crystal & symmetry & functional & remark & result \\
\hline
ReNi5Al & P4/mmm & hybrid DFT (HSE06) & - & unit-cell volume (7 atoms) 85.20 Å³ \\
GaSn2Bi & R3m & r²SCAN+rVV10 & - & unit-cell volume (hexagonal axes, Z = 3) 399.7 Å³ \\
strontium scandium titanium oxide SrSc$_2$TiO$_6$ & P4/mmm & DFT-PBEsol & - & unit-cell volume (10 atoms) 124.0 Å³ \\
La-Zn-Al compound LaZnAl & P4/nmm & hybrid DFT (HSE06) & - & unit-cell volume 144.3 Å³; number of atoms in the cell 6 \\
B2 ScAl & Pm$\bar{3}$m & SevenNet-0 (machine-learned potential) & - & unit-cell volume 38.72 Å³; number of atoms in the cell 2 \\
Rb2LuAuBr6 & I4/mmm & r²SCAN+rVV10 & - & unit-cell volume 682.6 Å³; number of atoms in the cell 20 \\
Cu$_2$GeSeS$_2$ & Cmc2$_1$ & DFT (r2SCAN) & - & unit-cell volume 463.7 Å³; number of atoms in the cell 24; volume per atom 19.32 Å³ \\
zinc gallium aluminum oxide Zn$_2$Ga$_3$AlO$_8$ & R$\bar{3}$m & DFT (r2SCAN) & - & unit-cell volume (hexagonal axes) 426.2 Å³; number of formula units Z 3 \\
rubidium telluride Rb$_5$Te$_3$ & I4/m & r²SCAN+rVV10 & - & unit-cell volume 1335 Å³; number of atoms in the cell 32 \\
iseite (Mn$_2$Mo$_3$O$_8$) & - & HSE06+D3 & D3 may have made this false & unit-cell volume (26 atoms) 289.9 Å³; volume per atom 11.15 Å³ \\
cesium cadmium gold sulfide CsCdAuS$_2$ & Cmme & hybrid DFT (HSE06) & - & unit-cell volume 592.8 Å³; number of formula units Z 4 \\
vanadium oxide V$_2$O$_5$ & C2/m & r²SCAN+U+rVV10 & - & unit-cell volume 349.2 Å³; number of atoms in the cell 28 \\
CsNbS4 & C2/c & r²SCAN+rVV10 & - & unit-cell volume (Z = 4) 776.9 Å³ \\
lanthanum lead oxide La$_5$Pb$_2$O$_{12}$ & C2/m & DFT (r2SCAN) & - & unit-cell volume (Z = 2) 626.1 Å³ \\
titanium niobium nickel silicide TiNbNiSi$_3$ & Amm2 & MACE-MPA-0 (machine-learned potential) & - & unit-cell volume (Z = 2) 170.6 Å³ \\
Pb$_3$CdSeTe$_3$ & Amm2 & DFT (r2SCAN) & - & unit-cell volume 535.2 Å³; number of atoms in the cell 16; volume per atom 33.45 Å³ \\
zinc-blende ZnTe & - & DFT (LDA) & - & unit-cell volume 218.7 Å³; number of atoms in the cell 8 \\
NbIrGe & Pnma & DFT (r2SCAN) & - & unit-cell volume (12 atoms) 187.0 Å³ \\
manganese palladium oxide MnPdO$_4$ & P2/m & r²SCAN+U & - & unit-cell volume 59.10 Å³; number of formula units Z 1; volume per atom 9.850 Å³ \\
ordered Ba$_{0.25}$Ca$_{0.75}$O & Cmmm & vdW-DF2 & - & unit-cell volume (16 atoms) 269.2 Å³ \\
HfZr2SnO8 & P-4m2 & MACE-MPA-0 (machine-learned potential) & - & unit-cell volume 139.8 Å³; number of formula units Z 1 \\
vanadium tantalum selenide VTaSe$_4$ & Cmmm & DFT-PBE & - & unit-cell volume 274.1 Å³; number of formula units Z 2; volume per atom 22.84 Å³ \\
CsLaO2 & R-3m & r²SCAN+rVV10 & - & unit-cell volume (hexagonal axes) 250.7 Å³; number of atoms in the cell 12 \\
C2F6 & C2/m & rev-vdW-DF2 & - & unit-cell volume (Z = 2) 203.8 Å³; volume per atom 12.74 Å³ \\